ZrPdZn [P63/mmc] by DFT-r2SCAN -> mean Zr Bader volume 14.6 Å^3, mean Pd Bader volume 20.7 Å^3, mean Zn Bader volume 14.6 Å^3
Cs2TeCl4I2 [I4/mmm, tetragonal] by DFT-HSE06 -> electron effective mass m* 0.50 m0